Computed values

At the r²SCAN level, monoclinic samarium nickel boride (SmNi₂B₂) [No. 15] shows an elastic constant (C11) of 309 GPa, an elastic constant (C12) of 116 GPa, an elastic constant (C13) of 97.0 GPa, an elastic constant (C22) of 212 GPa, an elastic constant (C23) of 153 GPa and an elastic constant (C33) of 272 GPa.
At the r2SCAN+rVV10 level, La3NTeSe [P21/m] shows a bulk modulus of 48 GPa.
At the r2SCAN+rVV10 level, CsNaAgCl<sub>3</sub> [P2<sub>1</sub>/m, monoclinic] shows an energy above hull of 49 meV/atom, a cohesive energy of 3.18 eV/atom and a density of 3.63 g/cm³.
According to r²SCAN, PdPtCu3 [C2/m] has a mean interband ε2 from 800 to 2500 nm of 40.